First-principles data

Formula	Space group	Functional	Result
MgCdZn2Se4	Cm	PET-OMat-S+D3(BJ) (machine-learned potential)	unit-cell volume 398.8 Å³; number of formula units Z 2
Cl1 Se1 Ti1	P2<sub>1</sub>/m, monoclinic	r²SCAN+rVV10	cell volume (Z = 2) 131.3 Å³
Al2 Be1 Ge1 Th2	Imm2, orthorhombic	r²SCAN	unit cell volume 258.0 Å³; number of formula units Z 2
t-HfO<sub>2</sub>	-	MACE-MPA-0 (machine-learned potential)	cell volume (Z = 2) 67.51 Å³
Ga2 Li1 Na1 Te4	I-4, tetragonal	mBEEF	unit cell volume 525.0 Å³; number of atoms in the cell 16; volume per atom 32.81 Å³
As2 Ce1 Ru2	I4/mmm, tetragonal	OFR2	unit cell volume (Z = 2) 177.5 Å³
Co2 Fe2 In1	R-3m, rhombohedral	GGA-PBEsol	cell volume (hexagonal axes) 187.2 Å³; number of formula units Z 3
Ir2 Sn2 Sr1	P4/nmm, tetragonal	r²SCAN	unit cell volume 222.2 Å³; number of atoms in the cell 10; volume per atom 22.22 Å³
MgCd3S4	P3m1	PET-OMAD-S+D3(BJ) (machine-learned potential)	cell volume V 188.0 Å³; number of formula units Z 1
C8H18N2Te4	C2/m	r²SCAN+D3(BJ)-ATM	unit cell volume 917.6 Å³; number of formula units Z 2
NaGaSeTe	P-6m2	DFT-LDA	cell volume V (Z = 2) 233.4 Å³
Ag1 In1 Te2	I-42d, tetragonal	r²SCAN+rVV10	cell volume (Z = 4) 535.0 Å³